Computed values

When Al(100) [Fm-3m] on top of Yb3Si5(10-10) [P-62m] is calculated with r²SCAN+rVV10, the work of separation per unit area is 1.71 J/m² and the minimum interfacial distance is 2.48 angstrom.
We ran r2SCAN on LaIrPtSi2 [P4/nmm] and found that its G-modulus is 87.2 GPa, its Young's modulus E is 223 GPa, its negative ratio of transverse to axial strain is 0.28, its mass per unit volume is 10.8 g/cc, its modulus of hydrostatic compression is 165 GPa and its universal elastic anisotropy index is 0.08.
We ran r2SCAN on Ti2FePt [P4/mmm] (remark: With all its spins parallel, the crystal lies 6.3 meV per spin above this order in r2SCAN, which is far less than in the model. So its spins don't follow the model, and none of these values can be relied on) and found that its antiferromagnetic ordering temperature is 782 K, its molecular-field ordering temperature is 1020 K, its paramagnetic Curie–Weiss temperature is 822 K and its magnon band width is 346 meV.
When n-type carriers in rubidium guanidinate (CH4N3Rb) [Pnma] is calculated with r²SCAN + spin-orbit coupling, the maximum S²σ/τ at 300 K is 23 ×10¹⁰ W/(m K² s), the maximum S²σ/τ at 600 K is 41 ×10¹⁰ W/(m K² s) and the maximum S²σ/τ at 900 K is 51 ×10¹⁰ W/(m K² s).